hexagonal Sc5Si3 (P63/mcm) by PBE => volume 20 Å³/atom
La2PtNiZn4 (Amm2) by r2SCAN => energy of formation -0.6 eV/atom
tetragonal LaTa2Al4 (I4/mmm) by r2SCAN => interband ε2 (3 eV) 14, interband ε2 (5 eV) 9.9
tetragonal CuGaZn (P4/nmm) by PBEsol => density of states within about 0.2 eV of the Fermi level 0.317 states/eV per atom, Drude plasma energy (mean over directions) 8.668 eV, Drude plasma energy (in the basal plane) 8.985 eV, Drude plasma energy (along c) 7.995 eV, resistivity times mean free path, ρλ (mean over directions) 7.967 10⁻¹⁶ Ω m², resistivity times mean free path, ρλ (in the basal plane) 7.484 10⁻¹⁶ Ω m²
trigonal BaCa2Te3(10-10) (P-3m1), a half-occupied layer of BaTe termination above CaTe, from the bulk band edges by r²SCAN+rVV10 => surface ionization energy 4.4 eV
rhombohedral CdNiC2O6 (R-3), -2% (0001) biaxial strain by LDA => computed band gap 1.4 eV
Li2AgSn2 (I41/amd) by r2SCAN => mean interband ε2 from 800 to 2500 nm 25
tetragonal HfNb2Pd5Pt4 (I4/mmm) by r2SCAN => volume 16 Å³/atom
tetragonal BeCdPb2P4 (I-4) by r2SCAN => lowest optical phonon at the zone centre (negative if imaginary) 60.51 cm⁻¹, mean lattice thermal conductivity at 300 K 12.41 W/(m K), lattice thermal conductivity across the c axis at 300 K 12.81 W/(m K), lattice thermal conductivity along the c axis at 300 K 11.61 W/(m K), mean lattice thermal conductivity at 300 K with a single isotope of each element 12.67 W/(m K)
tetragonal YBiO2F2 (P-4m2) by PBEsol => computed widest gap near the Fermi level 2.194 eV, computed gap between filled and empty levels 2.194 eV
rutile SnO2 (P42/mnm), vacancy of O next to a vacancy of Sn by PBE0 (remark: v_O–v_Sn can rearrange into a lower defect; v_Sn can rearrange into a lower defect) => binding energy (positive if they attract) (v_O(+2) + v_Sn(-3) → v_O–v_Sn(-1)) 4.28 eV, binding energy (positive if they attract) (v_O(+1) + v_Sn(-3) → v_O–v_Sn(-2)) 4.76 eV
6H-SiC (P63mc), interstitial C by HSE06 => zero phonon line (electron capture at charge +2) 1.82 eV, relaxation energy (electron capture at charge +2) 0.53 eV, mean phonon energy (electron capture at charge +2) 106 meV, lower bound on the Huang Rhys factor (electron capture at charge +2) 5.1, classical barrier to nonradiative capture (electron capture at charge +2) 0.77 eV, emission peak if radiative (electron capture at charge +2) 1.28 eV